Compound; Space group; Theory; Bader partial charge averaged over Zr sites [e]; Bader partial charge averaged over Cu sites [e]; Bader partial charge averaged over Ga sites [e]
ZrCu3Ga; P21/m; r2SCAN; 1.57; -0.52; -0.01